compound; symmetry; case; functional; result
In3AlAs3Sb; Pm, monoclinic; -; mBJ; electron effective mass 0.06 m0
Ca4Mg3H14; P-62m; neutral Ca-on-Mg antisite, 63-atom cell; DD-RSH-CAM; "computed largest spacing between adjacent energy levels near the Fermi level 4.956 eV; computed energy separation between the highest filled and lowest empty states 4.956 eV"
Bi2O3 (bismuth trioxide); P21/c, monoclinic; bismuth interstitial (Bi_{i}); HSE; "ε(5+/3+) − Ev 0.56 eV; Ec − ε(5+/3+) 2.78 eV; ε(3+/1+) − Ev 1.74 eV; Ec − ε(3+/1+) 1.59 eV"
BeGaAsTe; R3m; temperature: 300; r²SCAN; "highest principal lattice thermal conductivity (LTC) at room temperature from an r2SCAN phonon BTE calculation 43.30 W/(m·K); average LTC at room temperature excluding isotope scattering, from r2SCAN Boltzmann transport calculations 45.09 W/(m·K); four-phonon contribution to the total scattering rate of heat-carrying phonons at room temperature (BTE, r2SCAN) 9.0 %; phonon MFP at 50% of cumulative κL at room temperature from the Boltzmann transport equation with r2SCAN 142.4 nm; a-axis lattice thermal conductivity at room temperature (r2SCAN, phonon BTE) 43.30 W/(m·K); κ_lat,b (300 K, BTE, r2SCAN) 43.30 W/(m·K)"